r2SCAN gives CaMg₂WN₄ (Pmn2₁, orthorhombic) a Kurtz–Perry effective second-harmonic generation coefficient d_KP of 3.61 pm/V, a max. d_SHG (all polarizations parallel) of 4.86 pm/V and a Miller δ of 0.075 pm/V.